First-principles data

We ran r2SCAN on TaNb2B2 [P4/mbm] and found that its bare intraband plasma frequency ħω_p is 4.66 eV, its lowest principal unscreened plasma frequency is 4.17 eV, its lowest plasmon frequency is 22.36 eV, its solar absorptance αs (opaque) is 43 %, its daylight transmission at 10 nm thickness is 19 % and its width of the hyperbolic frequency range is 0.00 eV.